Computed values

When Mg2Cd2HgTe5 (space group R3m) is calculated with PET-MAD-S 1.6 (machine-learned potential), the volume per atom is 34.7 Å³/atom.

When orthorhombic HgMgSe2 (space group Pmc21) (+3.6% (001) biaxial strain) is calculated with vdW-DF3-opt1, the volume per atom is 28.8 Å³/atom.

We ran PET-OMat-S (machine-learned potential) on Cd3BeSeTe3 (space group P3m1) and found that its volume per atom is 31.2 Å³/atom.

When Zr2Cu2In (space group P4/mbm) is calculated with r2SCAN, the volume per atom is 18.0 Å³/atom.